First-principles data

At the r2SCAN level, spinel Zr3N4 shows a Zr-projected mean phonon frequency of 202 cm-1 and a N-projected mean phonon frequency of 478 cm-1.
At the r²SCAN+U level, Ba2LaFe2O7 [I4/mmm, #139] shows an elastic stiffness C11 of 222 GPa, an elastic stiffness C12 of 99.4 GPa, an elastic stiffness C13 of 84.8 GPa, an elastic stiffness C33 of 206 GPa, an elastic stiffness C44 of 55.0 GPa and an elastic stiffness C66 of 92.9 GPa.
At the r2SCAN level, Cu3VTe2Se2 [Cmm2, #35] shows a position of the strongest infrared absorption band of 340 cm-1, an absolute infrared intensity of the most intense band of 47.6 km/mol, a sum of IR intensities of 192 km/mol and a highest infrared-active longitudinal optical mode frequency of 342 cm-1.
According to HSE06, ordered Sn2Se1.5S1.5 [P2/m, #10] (remark: doubtful: it includes the strain energy of another functional's geometry) has a mixing energy relative to Sn2Se3 and Sn2S3 in the R-3m structure of 7.351 meV per atom.
According to PBE0, BaMgO2 [P3121, #152] has a calculated band gap E_g of 5.47 eV.
According to r²SCAN+rVV10, MgMnGa4Se8 [P-4] has an elastic stiffness C16 of 1.7 GPa.
At the r²SCAN+rVV10 with HSE06 band edges level, Se on S's site in beta-GaS [P63/mmc] (in the growth that favours it most) shows an E_f(q = 0, E_F = E_VBM) of 0.03 eV.
At the r2SCAN level, Cu11Mg4O15 [Pm, #6] shows a bulk modulus B_0 of 109 GPa.
According to r2SCAN, Sc2Mg3Zr2 [Cmmm] has a reflectivity (450 nm) of 68 %, a reflectivity (550 nm) of 68 %, a reflectivity (633 nm) of 69 % and a reflectivity (650 nm) of 69 %.
According to r²SCAN with HSE06 band edges, the v_{Ag} defect in AgAuF4 [I4/mcm, #140] (remark: further charges may be stable) has a N_unpaired (q = 0) of 1 and a N_unpaired (q = -1) of 0.00.
According to AM05+SOC, HfTi2Cr2N5 [R-3m] (remark: not the ground state) has a mean density of states in a window of roughly ±0.2 eV centred on E_F of 0.369 states/eV per atom, a maximum atom-resolved spin moment of 2.353 μB and a largest absolute orbital contribution to an atom's magnetic moment of 0.026 μB.
According to r²SCAN+rVV10, the IrO2 (110)–BiOCl monolayer interface (remark: the sheet didn't stay whole) has an unrelaxed work of separation W_sep of 0.838 J/m^2, an interfacial separation d_int of 1.722 Å, a contact work function of 5.983 eV and a sheet-induced vacuum level shift of -1.037 eV.
According to HSE06, the Cd 3d5/2 level in ordered Cd0.875Zn0.125Te [F-43m, #216] has a BE relative to the VBM of 402.13 eV.
At the r²SCAN shifted to the HSE06 gap level, Rb3(CO3)F [R-3c, #167] shows a static refractive index n(0) of 1.52, an electronic dielectric constant of 2.32, an index of refraction n for 589 nm light of 1.53, a Δn(λ → ∞) of 0.073, a birefringence at a wavelength of 589 nm of 0.077 and an Abbe no. of 70.
At the HSE06 level, Al5NAs2P2 [R3m, #160] shows an E_f of -0.58 eV atom⁻¹.
At the r2SCAN level, CaTaIr [P4/nmm] (remark: metallic, and in good metals electrons carry most of the heat) shows an electronic thermal conductivity from the Wiedemann–Franz law at 300 K of 44 W m⁻¹ K⁻¹, a B/G ratio of 2.33, a compressional wave velocity of 3.77 km s⁻¹, a transverse speed of sound of 1.97 km s⁻¹, a Debye velocity of 2.20 km s⁻¹, a T_Debye of 229 K and a κ_ph,min of 0.52 W m⁻¹ K⁻¹.
At the r2SCAN level, Pb(SCN)Cl [Pnma, #62] shows a number of electrons in occupied 2p states per N atom of 3.7, an occupied N 2p band center relative to the valence band maximum of -3.35 eV, a number of electrons in occupied 3p states per S atom of 4.2, an occupied S 3p band center relative to the valence band maximum of -2.29 eV, a number of electrons in occupied 3p states per Cl atom of 5.5 and an occupied Cl 3p band center relative to the valence band maximum of -2.04 eV.
At the r²SCANh level, Ag2HgSnTeSe3 [Cm, #8] shows a volume per atom of 29.4 A^3/atom.
At the r²SCAN+rVV10 level, the Ti (10-10)–SnSe2 monolayer interface (remark: the sheet didn't stay whole) shows an unrelaxed work of separation W_sep of 7.14 J/m^2, an interfacial separation d_int of 1.28 Å, a contact work function of 4.02 eV and a sheet-induced vacuum level shift of 1.54 eV.
At the r2SCAN level, substitutional Zn on the Ga site at the Pd(001)/GaAs(001) interface (1.56×10¹⁴ per cm²) (remark: an idealized interface; this method failed its lab check on Si and Ge) shows a ΔE (substituting for Ga in bulk GaAs, relative to the main interface site) of 0.45 eV, an energy change on moving the impurity from the main interface site to the Ga site in the 7th atomic layer of GaAs of 0.33 eV, an E(Ga site, GaAs atomic layer 3) − E(main interface site) of 0.00 eV and an energy on the Ga site in the first atomic layer of GaAs relative to the main interface site of 0.16 eV.
According to HSE06, orthorhombic Li2NiO2 has a calculated lowest direct bandgap of 4.16 eV and a calculated band-gap energy (incl. SOC) of 3.78 eV.
At the HISS level, AgCuF6 [R-3, #148] shows a net spin moment of 0.00 μB/atom.
According to r2SCAN, B2PSb [R3m, #160] (+4.5% biaxial strain in the (0001) plane) (remark: doubtful: two programs disagree under PBEsol) has a basal-plane (⊥ c) lattice thermal conductivity at T = 300 K of 56.64 W m⁻¹ K⁻¹.
According to r2SCAN, ScZr4 [Imma] has a reflectivity (450 nm) of 57 %, a reflectivity (550 nm) of 55 %, a reflectivity (633 nm) of 55 % and a reflectivity (650 nm) of 55 %.
According to r2SCAN, LaCaSi4 [I-4m2, #119] has a density of 3.759 g/cm^3, an average nearest-neighbor distance ⟨d_NN⟩ of 2.572 Å, a lattice constant a of 4.385 Å, a lattice parameter c of 13.39 Å and a mean La-site bond distance (CN = 12) of 3.240 Å.
According to PBEsol, CsScMnBr6 [P312, #149] (remark: doubtful) has a reciprocal of the direction-averaged inverse hole effective mass of 3.847 mₑ.
At the r²SCAN+rVV10 level, Ca2Si5N8 [Cc, #9] shows a net spin moment of 0.00 μB/atom.
According to HSE06+D3(BJ), C26H12S8 [P-1] has a calculated band gap E_g of 2.09 eV.
At the PBEsol level, GGG (Gd3Ga5O12) (remark: in its own antiferromagnetic order) shows a net spin moment of 0.00 μB/atom.
According to r2SCAN, Mn2Co3Ge [P-3m1, #164] has a logarithmic volume derivative of the magnetic moment of 0.31 and a K of 208 GPa.
According to r2SCAN, the v_{Ga}^0 defect in beta-Ga2O3 [C2/m, #12] (site 4i at 0.09 0 0.29, Ga-rich) has a ΔE_f of 9.58 eV.
According to r²SCAN+rVV10 with HSE06 band edges, Ti (0001) [P63/mmc]/Si (111) [Fd-3m] (remark: this method failed a lab check: a barrier's change between two metals on one substrate) has an n-type Schottky barrier of 0.331 eV and a p-type Schottky barrier of 0.784 eV. In experiments on Ti on Si, the Schottky barrier for electrons is 0.5 eV (n-type) and the Schottky barrier for holes is 0.6 eV (p-type).